Computed values

[r2SCAN] VZnHgGa (I4/mmm): volume of the unit cell = 502.1 Å³, number of formula units Z = 8
[BEEF-vdW] Ga₂AlSb₃ (Cmc2₁): volume of the unit cell = 734.4 Å³, number of formula units Z = 4
[PBEsol] MgYNi2Ga2 (P-3m1): volume of the unit cell (6 atoms) = 97.44 Å³
[PBE+D3(BJ)] TiMo₃S₈ (P6̄m2): volume of the unit cell = 209.6 Å³, number of atoms in the cell = 12
[EAM (force field)] Ti5CuNi2 (P42/mmc): volume of the unit cell = 244.8 Å³, number of atoms in the cell = 16
[PET-OMat-S (machine-learned potential)] GeSi₂ (C2/m): volume of the unit cell (Z = 4) = 256.6 Å³
[PET-MAD-S 1.6 (machine-learned potential)] alpha-Ge: volume of the unit cell (8 atoms) = 184.1 Å³
[PBEsol] InAl₂N₂As (P3m1): volume of the unit cell (Z = 1) = 89.99 Å³
[r2SCAN] AgInTe₂ (R3m): volume of the unit cell (hexagonal axes, Z = 3) = 412.7 Å³
[r2SCAN] Zn₃SiO (Imma): volume of the unit cell (Z = 4) = 291.6 Å³
[MACE-MPA-0+D3(BJ) (machine-learned potential)] SnPtS2Se2 (Pm): volume of the unit cell = 131.1 Å³, number of atoms in the cell = 6
[SevenNet-0 (machine-learned potential)] PbHfO3 (Pnma): volume of the unit cell = 282.8 Å³, number of atoms in the cell = 20
[r2SCAN] CaHf₃₁C₁₆N₁₆ (Cm): volume of the unit cell (128 atoms) = 1551 Å³
[PET-MAD (a learned potential that was trained on r2SCAN), at its own relaxed structure and not DFT's] PdSn₂ (I4₁/acd): volume of the unit cell (Z = 16) = 1056 Å³, volume per atom = 22.01 Å³
[PBEsol] Cs5Sr2As3 (I4/mmm): volume of the unit cell (20 atoms) = 804.7 Å³, volume per atom = 40.23 Å³
[HSE06] TiIrCu₄ (F4̄3m): volume of the unit cell (Z = 4) = 302.5 Å³